| Formula | Space group | Case | Method | Remark | Mean electron mass [electron masses] | measured |
|---|---|---|---|---|---|---|
| Li$_{2}$MgSiS$_{4}$ | I$\bar{4}$ | - | DFT-PBEsol | - | 0.50 | - |
| LiHfRhGe | F$\bar{4}$3m | - | WC | - | 0.56 | - |
| spinel LiFeCr$_{4}$O$_{8}$ | - | - | r2SCAN+U | - | 12.00 | - |
| RbTlAu$_{2}$S$_{2}$ | Amm2 | - | r2SCAN+rVV10 | - | 0.52 | - |
| PbSnTeO$_{6}$ | P$\bar{3}$1c | - | DFT-r2SCAN | - | 0.46 | - |
| SrLa$_{2}$SnO$_{6}$ | R$\bar{3}$ | - | WC | - | 0.49 | - |
| ScAgHfS4 | Imma | - | DFT-r2SCAN | - | 0.35 | - |
| Mg2SnGeP4 | I-4 | - | WC | doubtful | 0.21 | - |
| Ca4Al2(CO3)(OH)12·5H2O | P1 | - | r2SCAN+rVV10 | - | 0.56 | - |
| CdHfN2 | I41/amd | - | DFT (LDA) | - | 0.23 | - |
| NiAs-type barium oxide | P6$_{3}$/mmc | -1% biaxial strain in the (10-10) plane | DFT-r2SCAN | doubtful | 0.56 | unstrained BaO (phase not stated): electron mass = 0.59 m_e (600 K, Hall mobility) |
| CuNCO | Cmcm | at 8 GPa | GLLB-SC | - | 0.56 | - |
| RbGeF$_{2}$Cl | P2$_{1}$/m | - | vdW-DF-C09 | - | 1.05 | - |
| BaLa$_{2}$In$_{2}$S$_{7}$ | Pbam | - | DFT-r2SCAN | - | 0.28 | - |
| Al$_{5}$GaP$_{5}$As | Pmm2 | +6.75% shear strain between [001] and [010] | DFT (LDA) | - | 0.32 | - |
| MgZrRhIn | F$\bar{4}$3m | - | r2SCAN+rVV10 | - | 0.76 | - |
| C$_{9}$H$_{13}$N$_{3}$O$_{5}$ | P2$_{1}$ | - | r2SCAN+rVV10 | - | 15.00 | - |
| Na$_{3}$Ag$_{2}$Br$_{5}$ | I4/mmm | - | r2SCAN+rVV10 | - | 0.30 | - |
| Li$_{8}$N$_{2}$Te | I4$_{1}$md | - | DFT-r2SCAN | - | 0.54 | - |
| C$_{6}$H$_{8}$O$_{6}$ | P2$_{1}$ | - | r2SCAN+rVV10 | - | 4.90 | - |
| CaMgLa$_{2}$O$_{5}$ | Immm | - | PBEsol+D3 | - | 1.25 | - |
| Ba$_{4}$Sn$_{3}$O$_{10}$ | Cmce | - | DFT-r2SCAN | - | 0.41 | - |
| ε-indium sulfide | - | -1% uniaxial strain along [11-20] | DFT-PBEsol | - | 0.07 | - |
| Li$_{3}$ClF$_{2}$ | Immm | - | DFT-r2SCAN | - | 0.68 | - |
| BaSm$_{2}$Ti$_{3}$O$_{10}$ | Cmcm | - | DFT-r2SCAN | - | 0.72 | - |
| K$_{3}$Ca$_{2}$NpO$_{6}$ | C2/m | - | DFT-r2SCAN | - | 12.00 | - |
| CrCmOS$_{2}$ | C2/m | - | DFT-r2SCAN | - | 2.00 | - |
| VHTe$_{2}$ | R3m | - | r2SCAN+rVV10 | - | 0.77 | - |
| ordered In$_{0.5}$Ga$_{0.5}$Cl$_{2}$ | Pnma | - | r2SCAN+rVV10 | - | 1.30 | - |
| AuAlS$_{2}$ | I$\bar{4}$2d | - | DFT-HSE06 | - | 0.20 | - |
| Tl$_{2}$HgVCl$_{6}$ | I4/m | - | r2SCAN+U+rVV10 | - | 0.72 | - |
| Sr$_{4}$Hf$_{3}$O$_{10}$ | I4/mmm | - | TASK | - | 0.53 | - |